Simulation summary

monoclinic MgCuF₄ (space group P2₁/c)
functional: PBE0
magnetic moment: 1.00 μB/formula unit

orthorhombic Pb₂SnS₄ (space group Pbam)
functional: DFT (r2SCAN)
total spin moment per formula unit: 0.00 μB

monoclinic Cu₃Fe₂(SeO₃)₆ (space group P2₁/c)
functional: r2SCAN+U
net magnetic moment: 0.00 μB per formula unit

trigonal Mn₂FePdNi₂ (space group P3m1)
functional: SOGGA
remark: another spin order may be lower
net moment per formula unit: 10.87 μB